Simulation summary

Formula; Space group; Theory; Result
IrNiSi2; Pmn2_1; PBE; "unit-cell volume 108.3 Å³; number of formula units Z 2"
YAgAl; P-62m; r²SCAN; "unit-cell volume (9 atoms) 191.2 Å³; volume per atom 21.25 Å³"
pyrochlore lutetium titanate; Fd-3m; r2SCANh; "unit-cell volume 994.4 Å³; number of atoms in the cell 88"
MgCdSn2S4; Amm2; MACE-MPA-0 (machine-learned potential); unit-cell volume (16 atoms) 472.2 Å³
27R-silicon carbide; -; PET-OMAD-S (machine-learned potential); "unit-cell volume (hexagonal axes) 559.0 Å³; number of atoms in the cell 54"
Cd2ZnTeO6; P2_1/c; r²SCAN; "unit-cell volume 231.6 Å³; number of formula units Z 2"
YZnNi4; Cmmm; PBEsol; unit-cell volume (Z = 2) 162.3 Å³
Ta2Ru3Al; P4/mmm; r²SCAN; "unit-cell volume 89.53 Å³; number of formula units Z 1; volume per atom 14.92 Å³"